When CuSiO3 [Pmma] is calculated with PBE, the cell volume is 137.3 Å³ and the number of formula units Z is 2.
When Sr6N2BiSb [Fm-3m, #225] is calculated with PET-OMAD-S (machine-learned potential), the cell volume (40 atoms) is 1093 Å³.
We ran r2SCAN on CaPtGe [I41md, #109] and found that its cell volume is 263.2 Å³ and its number of formula units Z is 4.
When CdGe3C2 [P3m1] is calculated with PBEsol, the cell volume is 99.11 Å³ and the number of atoms in the cell is 6.